compound	space group	system	functional	result
barium plutonate (BaPuO₃)	Pnma	(001) surface plane, outermost layer 2 O, subsurface O	r²SCAN	change in distance of the outermost O atoms from the slab midplane on relaxation -0.56 Å
(101) Cu3 Sn1 surface	I4/mmm	outermost layer a half layer of Cu, subsurface Cu and Sn	r²SCAN	change in distance of the outermost Cu atoms from the slab midplane on relaxation -0.80 Å
strontium diazenide (SrN₂)	I4/mmm	(110) surface plane, outermost layer SrN₂, subsurface SrN₂	r²SCAN	change in distance of the outermost Sr atoms from the slab midplane on relaxation -0.09 Å; change in distance of the outermost N atoms from the slab midplane on relaxation 0.00 Å
(101) Mg1 O4 Rh1 Sc1 surface	Imma	outermost layer a half layer of Sc, subsurface Mg	r²SCAN	change in distance of the outermost Sc atoms from the slab midplane on relaxation -0.31 Å